Task: estimate the MACE-MPA-0 (machine-learned potential) result for yttrium dialuminide (space group P6/mmm) (ε_biax = +1% in the (0001) plane).
Answer: minimum optical phonon frequency ω_min at the Γ point (imaginary modes negative) 145.4 cm^-1

Q: What does r2SCAN+rVV10 give for cubic GaN(110) grown on SrMg2Sb2(0001)?
A: The ideal work of separation (W_sep) is 1.26 J/m^2, the shortest distance across the interface is 2.01 Å and the interface dipole (ID) is 0.97 eV.

Q: What does r2SCAN+rVV10 give for Si0.93Al0.07OxNy glass (N/(N+O) = 0.72) (remark: a learned potential made the glass; this method failed its lab check; its conductivities tend to be low)?
A: The 600 K thermal conductivity by the Allen-Feldman (AF) method is 1.72 W/(m K).

Q: What does r²SCAN give for As-site Ge (Ge_As) in Cu3AsTe4 (space group I-42m) (1-in-4 replacement)?
A: The lattice parameter a is 5.969 Å, the unit-cell parameter c is 11.86 Å, the average of the 4 shortest interatomic distances from the doping site is 2.644 Å and the volume change per atom is -0.409 %.

Q: What does r²SCAN give for Ba3CdRuO6 (space group R-3c)?
A: The principal component of the electric field gradient at the barium site is 10.5 ×10²¹ V/m², the electric field gradient asymmetry η at the barium nucleus is 0.95, the absolute value of the nuclear quadrupole coupling constant of barium is 59.9 MHz, the frequency of the uppermost Ba NQR line is 34.2 MHz, the principal component of the electric field gradient at the cadmium site is -11.9 ×10²¹ V/m² and the electric field gradient asymmetry η at the cadmium nucleus is 0.19.

Task: estimate the r2SCAN+rVV10 shifted to the HSE06 gap result for MgCd4Se5 (space group R3m).
Answer: RI at 589 nm (polarization ⊥ c) 2.65 and index of refraction for c-polarized light (589 nm) 2.66

Task: estimate the r²SCAN result for LaSnF7 (space group P21).
Answer: electron Fröhlich coupling constant 5.37, polaron binding energy for electrons 260 meV, polaron effective mass m*p (electron) 4.5 mₑ, hole Fröhlich coupling constant 29.2 and mean polar LO phonon energy 45 meV

Q: What does HSE06+SOC give for p-type conduction in Ba3SiS5 (space group I4/mcm)?
A: The Seebeck coefficient α for a doping density of 1e+18/cm³ at 300 K is 464 μV K⁻¹, the Seebeck coefficient α for a doping density of 1e+19/cm³ at 300 K is 272 μV K⁻¹, the Seebeck coefficient α for a doping density of 1e+20/cm³ at 300 K is 131 μV K⁻¹ and the Seebeck coefficient α for a doping density of 1e+21/cm³ at 300 K is 49 μV K⁻¹.

Task: estimate the r²SCAN result for Ta4MoAs4 (space group I4/m).
Answer: absolute value of the nuclear quadrupole coupling constant of molybdenum 4.31 MHz, frequency of the uppermost Mo NQR line 1.29 MHz, principal component of the electric field gradient at the arsenic site 10.0 ×10²¹ V/m², electric field gradient asymmetry η at the arsenic nucleus 0.45, absolute value of the nuclear quadrupole coupling constant of arsenic 75.2 MHz and frequency of the uppermost As NQR line 38.9 MHz

Q: What does r2SCAN+rVV10 give for BaSr2CaSe4 (space group P2/m) (300 K)?
A: The wavenumber below which modes carry 50% of the heat in a polycrystal with 100 nm grains is 63 cm^-1 and the wavenumber below which modes carry 90% of the heat in a polycrystal with 100 nm grains is 113 cm^-1.

Q: What does r²SCAN give for a copper thiogallate(3 2 0) slab (space group Pca21)?
A: The surface energy γ is 0.57 J/m^2.

Q: What does r2SCAN with HSE06 band edges give for a missing O atom (V_O) in monoclinic wolframite scandium orthoniobate (Wyckoff position 4g (0.28, 0.39, 0.06)) (remark: further charges may be stable)?
A: The zero-phonon line for hole capture in charge state +1 is 3.57 eV, the lattice relaxation energy for hole capture by the +1 charge state is 1.09 eV, the average phonon energy for hole capture in charge state +1 is 60 meV, the Huang–Rhys factor S (lower bound, hole capture, q = +1) is 18.3 and the free-to-bound emission peak (radiative hole capture, initial q = +1) is 2.48 eV.

Task: estimate the PBEsol result for InGa3SbAs3 (space group Amm2) (remark: without LO-TO splitting).
Answer: top zone-centre optical mode 248 cm^-1

Task: estimate the r2SCAN+rVV10 result for Al2BiSb (space group I-42d).
Answer: absolute value of the nuclear quadrupole coupling constant of bismuth 4.32 MHz, frequency of the uppermost Bi NQR line 0.720 MHz, principal component of the electric field gradient at the antimony site 0.28 ×10²¹ V/m², electric field gradient asymmetry η at the antimony nucleus 0.00, absolute value of the nuclear quadrupole coupling constant of antimony 3.69 MHz and frequency of the uppermost Sb NQR line 1.11 MHz

Task: estimate the r2SCAN+SOC result for K3FeO3 (space group C2/m).
Answer: magnetocrystalline anisotropy constant 0.029 MJ/m³ and magnetocrystalline anisotropy energy 0.023 meV per magnetic atom

Task: estimate the r²SCAN result for Hf4Os3Au (space group Im-3m).
Answer: bulk modulus K 213 GPa

Task: estimate the r²SCAN result for CrCu3Au12 (space group P4/mmm).
Answer: total magnetic moment per atom 0.28 Bohr magnetons per atom

Task: estimate the r²SCAN result for Y4Rh2Ir (space group R-3m).
Answer: unscreened plasma energy of the conduction electrons 3.63 eV, minimum Drude plasma frequency over polarization directions 3.56 eV, lowest-energy plasmon 11.20 eV, negative of the ratio of the real to the imaginary part of the permittivity at 633 nm 0.37, opaque-surface solar absorptance α_sol 44 % and daylight transmission at 10 nm thickness 35 %

Q: What does PET-MAD-S 1.6 (machine-learned potential) give for VNbMoP3 (space group R3)?
A: The bulk modulus K is 182 GPa.

Q: What does r²SCAN give for potassium selenate tellurate (space group C2/c)?
A: The formation energy relative to the convex hull is 0.0 meV atom⁻¹, the energy of cohesion is 3.67 eV/atom, the volumetric mass density is 3.04 g/cm^3 and the formation enthalpy with spin-orbit coupling is -1.222 eV/atom.

Q: What does HSE06 give for CsH2N (space group Cm) (+1% biaxial strain in the (100) plane)?
A: The volume per atom is 19.8 Å³/atom.

Q: What does r²SCAN give for Hf3CoAl3Si2 (space group P-62m)?
A: The principal component of the electric field gradient at the silicon site is -1.75 ×10²¹ V/m² and the electric field gradient asymmetry η at the silicon nucleus is 0.00.

Q: What does r²SCAN give for an interstitial K atom (K_i) in melt-quenched amorphous O66.67Te33.33 (averaged over sites, EF = E_VBM, μ_K from bcc K) (remark: the same calculation in HSE06 failed its lab check; a learned potential made the glass)?
A: The formation energy in charge state +1 is -3.40 eV and the formation energy in charge state 0 is -0.98 eV.

Task: estimate the PBEsol result for Cd5Mg2Te7 (space group R3m) (-2.4% uniaxial strain along [0001], other dimensions held).
Answer: me* 0.09 mₑ

Q: What does r²SCAN give for Ti3CuO (space group Cmcm)?
A: The elastic stiffness constant C11 is 304 GPa, the elastic stiffness constant C12 is 128 GPa, the elastic stiffness constant C13 is 98.3 GPa, the elastic stiffness constant C22 is 261 GPa, the elastic stiffness constant C23 is 107 GPa and the elastic stiffness constant C33 is 322 GPa.

Q: What does BEEF-vdW give for TiPtS2Se2 (space group P-3m1) (remark: doubtful: it relaxed to a cell whose proportions differ from the given one's by over 8%)?
A: The minimum optical phonon frequency ω_min at the Γ point (imaginary modes negative) is 14.17 cm^-1.

Q: What does r2SCAN+rVV10 give for Ba5Ga2N4 (space group Cmce)?
A: The elastic stiffness constant C11 is 77.9 GPa, the elastic stiffness constant C12 is 37.9 GPa, the elastic stiffness constant C13 is 17.3 GPa, the elastic stiffness constant C22 is 82.2 GPa, the elastic stiffness constant C23 is 32.9 GPa and the elastic stiffness constant C33 is 63.6 GPa.

Q: What does r²SCAN give for BaPtAuAs2 (space group P4/nmm)?
A: The real permittivity ε′ at 633 nm is 1.4 and the imaginary part of the dielectric function at 633 nm is 10.

Task: estimate the r²SCAN result for MnGaB (space group Cmmm).
Answer: volume per atom 11.7 Å³/atom

Q: What does HSE06+SOC give for p-type conduction in SrMg2P2 (space group P-3m1)?
A: The Seebeck coefficient α for a doping density of 1e+18/cm³ at 300 K is 543 μV K⁻¹, the Seebeck coefficient α for a doping density of 1e+19/cm³ at 300 K is 348 μV K⁻¹, the Seebeck coefficient α for a doping density of 1e+20/cm³ at 300 K is 175 μV K⁻¹ and the Seebeck coefficient α for a doping density of 1e+21/cm³ at 300 K is 55 μV K⁻¹.

Task: estimate the r²SCAN result for the (111) surface of RuSe2 (space group Pa-3) (ending in 3 Se over Se).
Answer: tensile surface stress τ averaged over in-plane directions 0.3 N/m

Q: What does r²SCAN give for K2Ag2SeTe (space group P-6m2)?
A: The heat of formation is -0.78 eV/atom.